- Ti₃Mn₂Ag (P4/mmm): r2SCAN ρ × λ (worst axis) 16.5 ×10⁻¹⁶ Ω m²
- orthorhombic scandium tungstate, holes: r²SCAN + SOC (remark: The holes are so heavy that they may hop rather than move in bands, which the calculation assumes) peak τ-scaled power factor σS²/τ at room temperature 5.4 ×10¹⁰ W/(m K² s), peak τ-scaled power factor σS²/τ at 600 K 6.4 ×10¹⁰ W/(m K² s), peak τ-scaled power factor σS²/τ at 900 K 6.8 ×10¹⁰ W/(m K² s)